| compound | space group | case | theory | remark | result |
|---|---|---|---|---|---|
| Cu4Mo5O17 | P-1 | (100) surface, ending in half a plane of O over O, half a plane of O and O, from the bulk band edges | DFT-r2SCAN | - | surface ionization potential 5.83 eV |
| YCo2SiAs | I4mm | - | DFT-PBEsol | without LO-TO splitting | top zone-centre optical mode 399 cm^-1 |